DFT results

Crystal, Symmetry, Functional, Result
ZnMgTe2, R3m, r2SCAN+rVV10, rms displacement along one axis at 298 K (Mg) 0.137 Å; rms displacement along one axis at 298 K (Zn) 0.133 Å; rms displacement along one axis at 298 K (Te) 0.120 Å
MnAg2P2S6, C2/c, r2SCAN+rVV10, rms displacement along one axis at 298 K (Ag) 0.212 Å; rms displacement along one axis at 298 K (Mn) 0.120 Å; rms displacement along one axis at 298 K (P) 0.097 Å; rms displacement along one axis at 298 K (S) 0.112 Å
Lu2O2S, P-3m1, r²SCAN, rms displacement along one axis at 298 K (Lu) 0.062 Å; rms displacement along one axis at 298 K (O) 0.071 Å; rms displacement along one axis at 298 K (S) 0.071 Å
Be5Hf, P6/mmm, r²SCAN, rms displacement along one axis at 298 K (Hf) 0.059 Å; rms displacement along one axis at 298 K (Be) 0.075 Å
NiMg7O8, P4/mmm, r2SCAN+U, rms displacement along one axis at 298 K (Mg) 0.063 Å; rms displacement along one axis at 298 K (Ni) 0.058 Å; rms displacement along one axis at 298 K (O) 0.063 Å
Bi2Ge3Te6, R3m, r2SCAN+rVV10, rms displacement along one axis at 298 K (Bi) 0.120 Å; rms displacement along one axis at 298 K (Ge) 0.131 Å; rms displacement along one axis at 298 K (Te) 0.117 Å